- orthorhombic TaVRh (No. 38): DFT-r2SCAN energy above hull (E<sub>hull</sub>) 44 meV atom⁻¹, cohesive energy per atom 6.40 eV atom⁻¹, Fermi-level density of states 0.98 per eV per atom, Sommerfeld parameter γ from the bare DOS at E<sub>F</sub> 6.90 mJ/(mol K²), ρ<sub>calc</sub> 12.31 g/cc, DFT+SOC formation energy -0.380 eV atom⁻¹
- orthorhombic VMnAs (No. 38): DFT-r2SCAN energy above hull (E<sub>hull</sub>) 101 meV atom⁻¹, cohesive energy per atom 3.98 eV atom⁻¹, Fermi-level density of states 0.43 per eV per atom, Sommerfeld parameter γ from the bare DOS at E<sub>F</sub> 3.03 mJ/(mol K²), ρ<sub>calc</sub> 7.12 g/cc
- monoclinic Li<sub>4</sub>PdGaO<sub>6</sub> (No. 5): DFT-r2SCAN energy above hull (E<sub>hull</sub>) 48 meV atom⁻¹, cohesive energy per atom 4.19 eV atom⁻¹, Fermi-level density of states 0.37 per eV per atom, Sommerfeld parameter γ from the bare DOS at E<sub>F</sub> 10.3 mJ/(mol K²), ρ<sub>calc</sub> 4.72 g/cc
- orthorhombic Y<sub>5</sub>Pt<sub>2</sub>Au<sub>2</sub> (No. 64): DFT-r2SCAN energy above hull (E<sub>hull</sub>) 32 meV atom⁻¹, cohesive energy per atom 5.34 eV atom⁻¹, Fermi-level density of states 0.73 per eV per atom, Sommerfeld parameter γ from the bare DOS at E<sub>F</sub> 15.48 mJ/(mol K²), ρ<sub>calc</sub> 9.36 g/cc, DFT+SOC formation energy -1.040 eV atom⁻¹
- tetragonal La<sub>3</sub>PdIn<sub>12</sub> (No. 123): DFT-r2SCAN energy above hull (E<sub>hull</sub>) 73 meV atom⁻¹, cohesive energy per atom 3.27 eV atom⁻¹, Fermi-level density of states 0.47 per eV per atom, Sommerfeld parameter γ from the bare DOS at E<sub>F</sub> 17.6 mJ/(mol K²), ρ<sub>calc</sub> 7.72 g/cc
- SrCaZn2 (Fm-3m): DFT-r2SCAN energy above hull (E<sub>hull</sub>) 57 meV atom⁻¹, cohesive energy per atom 1.89 eV atom⁻¹, Fermi-level density of states 0.70 per eV per atom, Sommerfeld parameter γ from the bare DOS at E<sub>F</sub> 6.60 mJ/(mol K²), ρ<sub>calc</sub> 3.99 g/cc
- tetragonal La<sub>5</sub>AuGe<sub>2</sub> (No. 140): DFT-r2SCAN energy above hull (E<sub>hull</sub>) 63 meV atom⁻¹, cohesive energy per atom 4.60 eV atom⁻¹, Fermi-level density of states 0.64 per eV per atom, Sommerfeld parameter γ from the bare DOS at E<sub>F</sub> 12.08 mJ/(mol K²), ρ<sub>calc</sub> 7.53 g/cc, DFT+SOC formation energy -0.754 eV atom⁻¹
- W2Ru3Os3 (Pm): DFT-r2SCAN energy above hull (E<sub>hull</sub>) 0.0 meV atom⁻¹, cohesive energy per atom 7.45 eV atom⁻¹, Fermi-level density of states 0.88 per eV per atom, Sommerfeld parameter γ from the bare DOS at E<sub>F</sub> 16.64 mJ/(mol K²), ρ<sub>calc</sub> 18.08 g/cc, DFT+SOC formation energy -0.056 eV atom⁻¹
- orthorhombic FePd<sub>5</sub>Cu<sub>2</sub> (No. 42): DFT-r2SCAN energy above hull (E<sub>hull</sub>) 66 meV atom⁻¹, cohesive energy per atom 4.21 eV atom⁻¹, Fermi-level density of states 0.55 per eV per atom, Sommerfeld parameter γ from the bare DOS at E<sub>F</sub> 10.32 mJ/(mol K²), ρ<sub>calc</sub> 10.66 g/cc
- rhombohedral SrGaF<sub>6</sub> (No. 166): DFT-r2SCAN energy above hull (E<sub>hull</sub>) 108 meV atom⁻¹, cohesive energy per atom 4.21 eV atom⁻¹, Fermi-level density of states 0.56 per eV per atom, Sommerfeld parameter γ from the bare DOS at E<sub>F</sub> 10.48 mJ/(mol K²), ρ<sub>calc</sub> 4.46 g/cc
- Ni5Ge (C2/m): DFT-r2SCAN energy above hull (E<sub>hull</sub>) 42 meV atom⁻¹, cohesive energy per atom 4.65 eV atom⁻¹, Fermi-level density of states 0.90 per eV per atom, Sommerfeld parameter γ from the bare DOS at E<sub>F</sub> 12.78 mJ/(mol K²), ρ<sub>calc</sub> 9.33 g/cc
- rhombohedral Pb<sub>2</sub>SbAt (No. 166): r2SCAN+rVV10 energy above hull (E<sub>hull</sub>) 0.0 meV atom⁻¹, Fermi-level density of states 0.007 per eV per atom, Sommerfeld parameter γ from the bare DOS at E<sub>F</sub> 0.068 mJ/(mol K²), ρ<sub>calc</sub> 8.51 g/cc, DFT+SOC formation energy -0.183 eV atom⁻¹